Simulation summary

| Formula | Space group | Method | Remark | Formation energy [eV/atom] |
|---|---|---|---|---|
| Sc2NiGa | P4/mmm | MS-B86bl | - | -0.57 |
| CaCeNb2O8 | I-4 | DFT-r2SCAN | - | -3.25 |
| ZrTiPtS6 | P3m1 | DFT-r2SCAN | doubtful: it includes the strain energy of another functional's geometry | -1.25 |
| CaPd3Si2 | P6/mmm | DFT-r2SCAN | - | -0.75 |
| Mn3SBr7 | P3 | r2SCAN+U+rVV10 | - | -0.86 |
| C6H12As2O8 | P-1 | DFT (LDA) | doubtful: it includes the strain energy of another functional's geometry | -0.73 |
| YNbSe4 | I41/a | vdW-DF | - | -1.12 |
| CsFeF4 | P4/nmm | r2SCAN+U | - | -2.85 |